At the DFT (r2SCAN) level, In₄AuAg₂ [C2/m, no. 12] shows a bulk modulus K of 60 GPa.

At the r2SCAN+rVV10 level, SnCaS₂F [P4/nmm, no. 129] (temp. 300 K) (remark: metallic, and in good metals electrons carry most of the heat; the lattice part leaves out scattering by electrons, so may be too high) shows a single-grain lattice thermal conductivity κl (a axis, 100 nm grain) of 5.0 W m-1 K-1, a b-axis κph within one 100 nm crystallite of 5.0 W m-1 K-1 and a grain-interior phonon thermal conductivity parallel to c at 100 nm grain size of 0.50 W m-1 K-1.

At the hybrid DFT (HSE06) level, PbLi₂RbF₅ [P4/mmm, no. 123] shows a computed band-gap energy of 5.98 eV.

According to DFT (r2SCAN), Ti₉Sc₈ZnN₁₈ [C2/m, no. 12] has a smallest principal value of ħω_p of 3.73 eV, a median-to-maximum ratio of the plasma frequencies along the three principal axes of 0.94, a solar absorptance αs (flat surface) of 49 %, a visible light transmittance of a film 10 nm thick of 73 %, a LSPR quality factor −ε′/ε″ (λ = 633 nm) of 0.00 and a power reflection coefficient at 633 nm of 10 %.

At the DFT (r2SCAN) level, AmGa₄BaO₈ [Imm2, no. 44] shows a shortest Ga–O bond length of 1.85 angstrom, a shortest Am–O bond length of 2.51 angstrom and a shortest Ba–O bond length of 2.78 angstrom.

According to DFT (r2SCAN), SrPd6SiAs3 [P-6m2] has an electric field gradient (EFG) Vzz at strontium nuclei of -2.37 ×10²¹ V/m², a strontium electric field gradient (EFG) asymmetry parameter of 0.00, a Sr quadrupolar coupling magnitude of 17.5 MHz, a highest zero-field quadrupole resonance frequency of the Sr nuclei of 2.91 MHz, an electric field gradient (EFG) Vzz at silicon nuclei of -0.76 ×10²¹ V/m² and a silicon electric field gradient (EFG) asymmetry parameter of 0.00.

At the PET-OMAD-S (machine-learned potential) level, Zn₅Ag [P4/mmm, no. 123] shows a Debye temperature ΘD from the average sound velocity of 197.3 K.

According to r2SCAN+rVV10, benitoite-type BaTiSi₃O₉(0001)/cubic PbS(110) has a d_min (film–substrate) of 2.08 angstrom and an interface dipole Δ of 0.505 eV.

At the EAM (force field) level, PdCo₄ [Immm, no. 71] shows a bulk modulus K of 175 GPa.

According to DFT (r2SCAN), the (310) facet of Zr₃YON₃ [Pm3̄m, no. 221] has a surface formation energy of 1.73 J/m².

At the G0W0+BSE level, ordered Mg₀.₆Zn₀.₄O [R3̄m, no. 166] (at 6 GPa) shows a binding energy Eb of the lowest-energy direct exciton of 0.447 eV and a real part of the complex refractive index at 589 nm with excitonic effects of 1.881.

At the r2SCAN with HSE06 band edges level, a fluorine-for-selenium substitution in kesterite ZnAg₂GeSe₄ (in the growth regime where the defect forms most readily) shows a defect formation energy at mid-gap of 1.06 eV.